Simulation summary

Rb₃B₆O₁₀Br (R3m, #160) was studied in DFT-r2SCAN, where its average Bader volume per Rb atom equals 25.1 Å3, its average Bader volume per B atom equals 1.4 Å3, its average Bader volume per O atom equals 15.0 Å3 and its average Bader volume per Br atom equals 43.1 Å3. Within DFT-r2SCAN, LaHfTaO₆ (P3̄1c, #163) is found to have an average Bader volume per La atom of 19.4 Å3, an average Bader volume per Hf atom of 9.9 Å3, an average Bader volume per Ta atom of 9.0 Å3 and an average Bader volume per O atom of 15.1 Å3. SrRhCu₂ (R3̄m, #166) was studied in DFT-r2SCAN, where its average Bader volume per Sr atom equals 20.3 Å3, its average Bader volume per Rh atom equals 25.5 Å3 and its average Bader volume per Cu atom equals 17.1 Å3. Within r2SCAN+rVV10, C₉H₁₃F₆N₂O₂PRu (P1, #1) is found to have an average Bader volume per F atom of 14.6 Å3. Within r2SCAN+rVV10, Sr3Bi4 (Cmcm) is found to have an average Bader volume per Sr atom of 21.9 Å3 and an average Bader volume per Bi atom of 45.7 Å3. Within r2SCAN+rVV10, C32H28N10O4S2 (P-1) is found to have an average Bader volume per C atom of 10.5 Å3, an average Bader volume per H atom of 5.7 Å3, an average Bader volume per O atom of 17.8 Å3, an average Bader volume per N atom of 15.6 Å3 and an average Bader volume per S atom of 5.6 Å3. CaGa₂SiO₆ (C2/c, #15) was studied in DFT-r2SCAN, where its average Bader volume per Ca atom equals 12.0 Å3, its average Bader volume per Ga atom equals 9.2 Å3, its average Bader volume per Si atom equals 2.7 Å3 and its average Bader volume per O atom equals 15.6 Å3. Within DFT-r2SCAN, ZrTaGe₂Sb₂ (P4mm, #99) is found to have an average Bader volume per Zr atom of 14.7 Å3, an average Bader volume per Ta atom of 15.8 Å3, an average Bader volume per Ge atom of 19.1 Å3 and an average Bader volume per Sb atom of 25.8 Å3. Ba3WO5Cl2 (Cmcm) was studied in DFT-r2SCAN, where its average Bader volume per Ba atom equals 25.7 Å3, its average Bader volume per W atom equals 10.0 Å3, its average Bader volume per O atom equals 15.8 Å3 and its average Bader volume per Cl atom equals 32.7 Å3. Within r2SCAN+rVV10, NaEuHgSb (F4̄3m, #216) is found to have an average Bader volume per Na atom of 9.7 Å3, an average Bader volume per Eu atom of 21.7 Å3, an average Bader volume per Hg atom of 34.0 Å3 and an average Bader volume per Sb atom of 44.7 Å3. Ni2Al (Pnma) was studied in DFT-r2SCAN, where its average Bader volume per Ni atom equals 14.2 Å3 and its average Bader volume per Al atom equals 5.3 Å3. Ag2HgGeS4 (I-42m) was studied in DFT-r2SCAN, where its average Bader volume per Ag atom equals 22.1 Å3, its average Bader volume per Hg atom equals 25.0 Å3, its average Bader volume per Ge atom equals 13.3 Å3 and its average Bader volume per S atom equals 25.7 Å3. Pd₁₄AuZn (Amm2, #38) was studied in DFT-r2SCAN, where its average Bader volume per Pd atom equals 15.1 Å3, its average Bader volume per Au atom equals 17.2 Å3 and its average Bader volume per Zn atom equals 11.1 Å3. Within DFT-r2SCAN, RbBC4N4 (I41/a) is found to have an average Bader volume per Rb atom of 27.9 Å3, an average Bader volume per B atom of 1.9 Å3, an average Bader volume per C atom of 11.7 Å3 and an average Bader volume per N atom of 23.0 Å3. ScFeSi2 (Cmce) was studied in DFT-r2SCAN, where its average Bader volume per Sc atom equals 10.3 Å3, its average Bader volume per Fe atom equals 12.7 Å3 and its average Bader volume per Si atom equals 16.7 Å3. ScCoGa₂ (Cmcm, #63) was studied in DFT-r2SCAN, where its average Bader volume per Sc atom equals 11.2 Å3, its average Bader volume per Co atom equals 15.7 Å3 and its average Bader volume per Ga atom equals 17.1 Å3. Within r2SCAN+rVV10, Ni2FeTe3 (P21/m) is found to have an average Bader volume per Ni atom of 12.6 Å3, an average Bader volume per Fe atom of 11.8 Å3 and an average Bader volume per Te atom of 30.0 Å3. Sc₃In₇ (C2/m, #12) was studied in DFT-r2SCAN, where its average Bader volume per Sc atom equals 13.4 Å3 and its average Bader volume per In atom equals 26.7 Å3. Within DFT-r2SCAN, Y₃Mn₂Fe₇ (R3̄m, #166) is found to have an average Bader volume per Y atom of 15.4 Å3, an average Bader volume per Mn atom of 15.5 Å3 and an average Bader volume per Fe atom of 17.0 Å3. TaPd₁₂Au₃ (P4/mmm, #123) was studied in DFT-r2SCAN, where its average Bader volume per Ta atom equals 12.6 Å3, its average Bader volume per Pd atom equals 15.2 Å3 and its average Bader volume per Au atom equals 17.4 Å3. Within DFT-r2SCAN, Bi₂CuTaO₆ (P2₁/c, #14) is found to have an average Bader volume per Bi atom of 18.1 Å3, an average Bader volume per Cu atom of 13.8 Å3, an average Bader volume per Ta atom of 9.1 Å3 and an average Bader volume per O atom of 13.4 Å3. Within r2SCAN+rVV10, InZrCl₅ (C2/c, #15) is found to have an average Bader volume per In atom of 30.3 Å3, an average Bader volume per Zr atom of 11.8 Å3 and an average Bader volume per Cl atom of 30.7 Å3. Within r2SCAN+U, Sr2YbCu2O4Cl2 (I4/mmm) is found to have an average Bader volume per Sr atom of 16.7 Å3, an average Bader volume per Yb atom of 12.5 Å3, an average Bader volume per Cu atom of 10.4 Å3, an average Bader volume per O atom of 12.0 Å3 and an average Bader volume per Cl atom of 27.7 Å3. Within DFT-r2SCAN, Y₂MgNi₄Sn₃ (P4̄m2, #115) is found to have an average Bader volume per Y atom of 16.7 Å3, an average Bader volume per Mg atom of 6.5 Å3, an average Bader volume per Ni atom of 19.0 Å3 and an average Bader volume per Sn atom of 24.2 Å3. Ba₄Mn₃ScO₁₂ (R3̄m, #166) was studied in r2SCAN+U, where its average Bader volume per Ba atom equals 21.8 Å3, its average Bader volume per Mn atom equals 6.5 Å3, its average Bader volume per Sc atom equals 8.2 Å3 and its average Bader volume per O atom equals 12.6 Å3. Within DFT-r2SCAN, LiNbFeSi (F4̄3m, #216) is found to have an average Bader volume per Li atom of 2.7 Å3, an average Bader volume per Nb atom of 14.5 Å3, an average Bader volume per Fe atom of 14.2 Å3 and an average Bader volume per Si atom of 17.2 Å3. Rh5Ge7 (I4mm) was studied in DFT-r2SCAN, where its average Bader volume per Rh atom equals 17.0 Å3 and its average Bader volume per Ge atom equals 15.6 Å3. MgZn₃W₄O₁₆ (P2, #3) was studied in DFT-r2SCAN, where its average Bader volume per Mg atom equals 4.7 Å3, its average Bader volume per Zn atom equals 8.7 Å3, its average Bader volume per W atom equals 8.9 Å3 and its average Bader volume per O atom equals 12.3 Å3. Rh₂Si (Pnma, #62) was studied in DFT-r2SCAN, where its average Bader volume per Rh atom equals 15.0 Å3 and its average Bader volume per Si atom equals 9.3 Å3. Within DFT-r2SCAN, YAu2Al (R-3m) is found to have an average Bader volume per Y atom of 14.9 Å3, an average Bader volume per Au atom of 28.2 Å3 and an average Bader volume per Al atom of 9.7 Å3. Within DFT-r2SCAN, Sr₃Pd₃Si₂ (Pnma, #62) is found to have an average Bader volume per Sr atom of 20.0 Å3, an average Bader volume per Pd atom of 28.2 Å3 and an average Bader volume per Si atom of 21.0 Å3. Within DFT-r2SCAN, Ba₃LaB₂₄ (P4/mmm, #123) is found to have an average Bader volume per Ba atom of 21.7 Å3, an average Bader volume per La atom of 20.2 Å3 and an average Bader volume per B atom of 9.1 Å3.